{"formula": "Pd₅MnAs", "sg": "P4/mmm, #123", "case": "++− spin pattern", "xc": "SCAN+rVV10", "magnetic moment [μB per atom]": 0.2}
{"formula": "ordered CaSe₀.₂S₀.₈", "sg": "C2/m, #12", "case": "Caᵢ, growth conditions most conducive to defect formation", "xc": "r2SCAN with HSE06 band edges", "remark": "further charges may be stable", "formation energy with Fermi level at valence band top (charge +2) [eV]": -1.19, "formation energy with Fermi level at valence band top (charge +1) [eV]": 1.85, "formation energy with Fermi level at valence band top (charge 0) [eV]": 5.04}
{"formula": "CoMn₂B₂", "sg": "Cmmm, #65", "xc": "DFT (r2SCAN)", "largest atomic moment [μB]": 2.71, "magnetisation [T]": 1.76, "size of the spin polarisation at Fermi level [%]": 53, "lead of parallel spins over the best other order [meV per magnetic atom]": 52}
{"formula": "Ba7ZnBi2O2", "sg": "I4/mmm", "xc": "r2SCAN+rVV10", "electrons per atom (filled shells, Bi 6p)": 4.8, "band centre from the Fermi level (filled shells, Bi 6p) [eV]": -2.13, "electrons per atom (filled shells, O 2p)": 5.3, "band centre from the Fermi level (filled shells, O 2p) [eV]": -4.08}
{"formula": "beta-AlNi", "xc": "BLYP", "lattice constant a [Å]": 2.922, "measured": "a = 2.887 Å (B2)"}
{"formula": "Bi₆PbTe₁₀", "sg": "R3̄m, #166", "case": "evaluated at temperature T = 300 K", "xc": "r2SCAN+rVV10", "cubic forces at classical thermal displacements percent of harmonic": 22, "four phonon percent of heat carrying phonons scattering": 9, "tunnelling percent of conductivity": 19}
{"formula": "AgAlSeS", "sg": "Cc", "case": "holes", "xc": "HSE06+SOC", "Seebeck coefficient at 300 K (doping 1e+18 per cm³) [μV/K]": 614, "Seebeck coefficient at 300 K (doping 1e+19 per cm³) [μV/K]": 419, "Seebeck coefficient at 300 K (doping 1e+20 per cm³) [μV/K]": 249, "Seebeck coefficient at 300 K (doping 1e+21 per cm³) [μV/K]": 121}
{"formula": "K3CeBr7", "sg": "Cm", "xc": "r2SCAN+rVV10", "energy above hull [meV/atom]": 58, "cohesive energy [eV/atom]": 3.45, "density [g/cm³]": 3.48}
{"formula": "Sn₂NiY", "sg": "Cmcm, #63", "xc": "DFT (r2SCAN)", "nearest neighbours (Ni–Sn) [Å]": 2.43, "nearest neighbours (Y–Sn) [Å]": 3.29}
{"formula": "Ca₃Ba₈", "sg": "C2/m, #12", "xc": "DFT (r2SCAN)", "elastic constant (C11) [GPa]": 24.8, "elastic constant (C12) [GPa]": 1.1, "elastic constant (C13) [GPa]": 5.1, "elastic constant (C22) [GPa]": 18.8, "elastic constant (C23) [GPa]": 6.8, "elastic constant (C33) [GPa]": 16.2}
{"formula": "CaZnSi2", "sg": "Cmcm", "xc": "DFT (r2SCAN)", "reflectance (450 nm) [%]": 46, "reflectance (550 nm) [%]": 52, "reflectance (633 nm) [%]": 57, "reflectance (650 nm) [%]": 58}
{"formula": "gamma-LiBO₂", "case": "evaluated at temperature T = 600 K", "xc": "DFT (r2SCAN)", "lattice thermal conductivity within one 100 nm grain (a) [W/(m K)]": 11, "lattice thermal conductivity within one 100 nm grain (b) [W/(m K)]": 11, "lattice thermal conductivity within one 100 nm grain (c) [W/(m K)]": 12}
{"formula": "AlFe₆V", "sg": "P4/mmm, #123", "xc": "r2SCAN+SOC", "orbital moments (spins along c, V) [μB]": -0.024, "orbital moments (spins along a, V) [μB]": -0.028}
{"formula": "In₂Te", "sg": "C2/m, #12", "xc": "PET-OMat-S (machine-learned potential)", "remark": "doubtful", "lowest optical phonon at the zone centre (negative if imaginary) [cm⁻¹]": 20.51}
{"formula": "PtCo₂Se₄", "sg": "Fd3̄m, #227", "xc": "hybrid DFT (HSE06)", "computed band gap [eV]": 0.0}
{"formula": "wurtzite AlN", "sg": "P6₃mc, #186", "case": "Ru(Al)", "xc": "hybrid DFT (HSE06)", "transition level above valence band (+2/+1) [eV]": 0.77, "transition level below conduction band (+2/+1) [eV]": 4.83, "transition level above valence band (+1/0) [eV]": 2.74, "transition level below conduction band (+1/0) [eV]": 2.86, "transition level above valence band (0/-1) [eV]": 3.44, "transition level below conduction band (0/-1) [eV]": 2.16}
{"formula": "NaBaP3O9", "sg": "P212121", "case": "interstitial H, in the growth that favours it most", "xc": "r2SCAN with HSE06 band edges", "formation energy with Fermi level in mid gap [eV]": 1.38}
{"formula": "AlCdSbTe", "sg": "R3m, #160", "xc": "AFQMC on cohesion (against r2SCAN+rVV10)", "correction by AFQMC to the cohesive energy [eV per atom]": -0.08}
{"formula": "Kr", "sg": "Im3̄m, #229", "xc": "DFT (LDA)", "electron effective mass [electron masses]": 0.40, "measured": "Kr (solid, Fm-3m): electron mass = 0.5 m_e (from Wannier series of methyl iodide impurity, impurity absorption spectra)"}
{"formula": "In₆Ag₃Ni₂Co", "sg": "Pm, #6", "xc": "DFT (PBEsol)", "mean distance from the In site to its first shell of neighbours [Å]": 2.976}
{"formula": "VOF", "sg": "Pnma, #62", "xc": "hybrid DFT (HSE06)", "computed least direct gap [eV]": 3.05}
{"formula": "Zn₂Cu₃", "sg": "C2/m, #12", "xc": "DFT (r2SCAN)", "interband ε2 (0.5 eV)": 25, "interband ε2 (0.75 eV)": 33, "interband ε2 (1 eV)": 13, "interband ε2 (1.25 eV)": 4.9, "interband ε2 (1.5 eV)": 2.5, "interband ε2 (2 eV)": 1.0}
{"formula": "HfMgN₂", "sg": "Pnma, #62", "case": "evaluated at temperature T = 600 K", "xc": "DFT (r2SCAN)", "frequency below which heat is carried in 100 nm grains (50%) [cm-1]": 86, "frequency below which heat is carried in 100 nm grains (90%) [cm-1]": 265}
{"formula": "ordered AlP₀.₅As₀.₅", "sg": "P1, #1", "case": "Hᵢ×, relative to the pure elements, supercell of 32 atoms", "xc": "DFT (PBEsol)", "remark": "doubtful: it relaxed to a cell whose proportions differ from the given one's by over 8%", "formation energy [eV]": 2.0}